DFT results

When alpha-Zr2O9P2 (C2/m, monoclinic) (T/K = 300) is calculated with r2SCAN meta-GGA, the median mean free path of heat carriers is 29 nm, the κ-weighted median phonon speed is 3.2 km s⁻¹ and the median relaxation time of heat-carrying phonons is 8.8 ps.
We ran r2SCAN with HSE06's shift on melt-quenched amorphous Sb37Ge21Te42 (remark: a learned potential made the glass) and found that its refractive index n at λ = 1550 nm is 5.275.
When electron carriers in KBO2 (R-3c, rhombohedral) is calculated with HSE06 + SOC, the maximum S²σ/τ at 300 K is 3.3 ×10¹⁰ W/(m K² s), the maximum S²σ/τ at 600 K is 9.1 ×10¹⁰ W/(m K² s) and the maximum S²σ/τ at 900 K is 16 ×10¹⁰ W/(m K² s).
We ran r2SCAN+rVV10 and r2SCAN on ZnCd7Te8 (F-43m, cubic) and found that its frequency of the most intense IR-active phonon is 142 1/cm, its absolute infrared intensity of the most intense band is 1229 km/mol, its total infrared absorption intensity is 1979 km/mol and its highest longitudinal-optic (LO) polar mode frequency is 174 1/cm.
When Sn2CuPt4Ba (R-3m, rhombohedral) is calculated with r2SCAN meta-GGA, the volume is 20.6 Å³/atom.
We ran r2SCAN+U on a (110)-oriented surface of alpha-MoMnO4 and found that its surface ionization potential is 5.93 eV.
We ran PBEsol + SOC on TaTiC2 (P4/mmm, tetragonal) and found that its electron–phonon coupling constant λ is 0.48, its relative contribution of the three lowest phonon branches to λ is 36 %, its superconducting critical temperature T_c is 2.0 K, its anisotropic superconducting transition temperature is 2.3 K, its McMillan superconducting critical temperature is 2.4 K and its superconducting transition temperature from the Allen–Dynes formula is 2.5 K.
We ran r2SCAN+U on GaGeMoO6 (P42nm, tetragonal) (T/K = 300) and found that its κ_L along a in a single 100 nm grain is 10 W m-1 K-1, its lattice thermal conductivity along the b axis within a single 100 nm grain is 10 W m-1 K-1 and its κ_L ∥ c (within one 100 nm grain) is 11 W m-1 K-1.
We ran r2SCAN+rVV10 on Y3ScSb2 (Immm) and found that its Fermi-level density of states is 0.89 per eV per atom.
We ran r2SCAN+rVV10 on TiPdTe2 (P21/c, monoclinic) and found that its volume is 24.9 Å³/atom.
We ran r2SCAN meta-GGA on ZrY2O5 (Cmcm, orthorhombic) and found that its formation enthalpy is -3.81 eV per atom.
We ran r2SCAN+rVV10 with HSE06 band edges on Ge vacancy in GeAsSe (Pnna) (site 4c at 0.25 0 0.23) (remark: further charges may be stable) and found that its ZPL energy for electron capture by the 0 charge state is 1.43 eV and its relaxation energy for electron capture in charge state 0 is 1.02 eV.
We ran r2SCAN meta-GGA on Zn4PdSr2Si3 (P-4m2, tetragonal) and found that its real part of the relative permittivity at 633 nm is 11 and its ε″(633 nm) is 19.
When a (0001)-oriented surface of α-Ga2O3 is calculated with the study of adsorption in HSE06+D4 (starting from r2SCAN's structures), the energy change on hydrogen adsorption using the HSE06 hybrid functional with Grimme's D4 dispersion is 0.48 eV.
We ran DFT-LDA on Ru3Al5 (Pmm2) and found that its density of states within about 0.2 eV of the Fermi energy is 0.828 states/eV per atom.
When Yb(CH3ON)2(HCO2)3 (C2, monoclinic) is calculated with r2SCAN meta-GGA, the theoretical band-gap energy is 0.88 eV.
We ran r2SCAN meta-GGA on Al5Mg2 (C2/c, monoclinic) and found that its PDOS(E_F) of aluminum 3p orbitals per eV per atom of Al is 0.30.
When Zr2SSeTe2 (P3m1, trigonal) is calculated with rVV10, the ρ is 5.408 g/cm^3, the average distance from each atom to its closest neighbor is 2.748 Å, the cell length a is 3.890 Å, the c is 12.86 Å and the mean first-shell distance ⟨R⟩ for the Zr site is 2.746 Å.
We ran r2SCAN meta-GGA on Na2Y2O7B2 (P21/c, monoclinic) and found that its incompressibility is 101 GPa.
We ran PET-MAD-S 1.6 (machine-learned potential) on CuBC4N4 (P-43m, cubic) ((001) biaxial strain, ε = -2.4%) and found that its E_strained − E_unstrained is 0.623 meV atom⁻¹ and its mean in-plane stress (negative in compression) is -0.286 GPa.
We ran r2SCAN meta-GGA on Si64F (P-43m, cubic) and found that its incompressibility is 97 GPa.
When Al4CoB2O10 (P21/c, monoclinic) is calculated with r2SCAN+U, the u_rms(Co) along a at 298 K is 0.065 Å, the root mean square displacement (RMSD) of Co along the crystallographic b axis at 298 K is 0.057 Å, the r.m.s. amplitude of thermal vibration of Co along the c-axis at T = 298 K is 0.065 Å, the u_rms(Al) along a at 298 K is 0.055 Å, the root mean square displacement (RMSD) of Al along the crystallographic b axis at 298 K is 0.057 Å and the r.m.s. amplitude of thermal vibration of Al along the c-axis at T = 298 K is 0.053 Å.
When hole transport in PdSO4 (C2/c, monoclinic) is calculated with r2SCAN + SOC (remark: The undoped crystal's own electrons and holes change the coefficient by 10 μV/K or more up to 10¹⁸ per cm³ at 900 K, and the second set's often at heavier doping and lower temperature too. Those values hang on the gap, and on giving electrons and holes the same relaxation time. r2SCAN usually makes a gap too narrow. HSE06 gives these bands a gap of 3.15 eV; The holes are so heavy that they may hop rather than move in bands, which the calculation assumes), the absolute Seebeck coefficient S(T = 600 K) at doping level N = 1e+18 cm⁻³ is 818 uV/K, the absolute Seebeck coefficient S(T = 600 K) at doping level N = 1e+19 cm⁻³ is 620 uV/K, the absolute Seebeck coefficient S(T = 600 K) at doping level N = 1e+20 cm⁻³ is 421 uV/K and the absolute Seebeck coefficient S(T = 600 K) at doping level N = 1e+21 cm⁻³ is 221 uV/K.
When Mg2RhPd2Zn5 (P4/mbm) is calculated with r2SCAN meta-GGA, the L* (CIELAB colour) is 80, the CIELAB red-green coordinate a* is -2, the b* is 1 and the C* is 2.
As measured, Gd on GaAs has a Schottky barrier for electrons of 0.75 eV (film, 1e+16 carriers per cm³, MOCVD-grown GaAs, metal deposited in UHV, I-V). We ran r2SCAN with HSE06 band edges on Gd on GaAs(001) (remark: this method failed a lab check: a barrier's change between two contacts on one III–V crystal; this method failed a lab check: a barrier's change between two nitrides or other such compounds on Si or Ge; 4f levels left out) and found that its Φ_Bn is 0.18 eV and its Φ_Bp is 1.04 eV.
We ran r2SCAN meta-GGA on IrCuCa2O6 (C2/m, monoclinic) and found that its E_hull is 53 meV atom⁻¹, its cohesive energy E_c is 5.02 eV per atom, its ρ is 6.05 g/cm^3 and its formation energy with SOC is -1.810 eV per atom.
We ran r2SCAN+rVV10 on melt-quenched amorphous Ge19In11Se70 (remark: a learned potential made the glass; this method failed its lab check; its conductivities tend to be low) and found that its κ_AF(100 K) is 0.132 W m-1 K-1, its κ_AF(150 K) is 0.140 W m-1 K-1, its κ_AF(200 K) is 0.143 W m-1 K-1, its κ_AF(250 K) is 0.145 W m-1 K-1, its κ_AF(400 K) is 0.147 W m-1 K-1 and its κ_AF(500 K) is 0.148 W m-1 K-1.
We ran DFT (PBEsol) on BSb (P42/mnm) and found that its lowest zone-centre optic mode frequency (negative when imaginary) is 27.50 1/cm.
We ran HSE06 hybrid DFT on AgCsC2 (P42/mmc, tetragonal) and found that its theoretical band-gap energy is 3.46 eV.
When C14H14Cu2I2N4 (P-1, triclinic) is calculated with r2SCAN+rVV10, the electron effective mass along an axis tilted 6 degrees from [101] is 0.88 m₀, the electron effective mass along an axis tilted 11 degrees from [10−1] is 4.2 m₀ and the effective electron mass at 6° to the b* axis is 8.3 m₀.
We ran HSE06 + SOC on holes in AgCuHgGeS4 (I-4) and found that its absolute Seebeck coefficient S(T = 300 K) at doping level N = 1e+18 cm⁻³ is 582 uV/K, its absolute Seebeck coefficient S(T = 300 K) at doping level N = 1e+19 cm⁻³ is 386 uV/K, its absolute Seebeck coefficient S(T = 300 K) at doping level N = 1e+20 cm⁻³ is 207 uV/K and its absolute Seebeck coefficient S(T = 300 K) at doping level N = 1e+21 cm⁻³ is 70 uV/K.
We ran r2SCAN+U+rVV10 on Fe2CoCsCl8 (P-1, triclinic) and found that its μ_0M_s is 0.21 T and its spin polarization P at the Fermi energy is -100 %.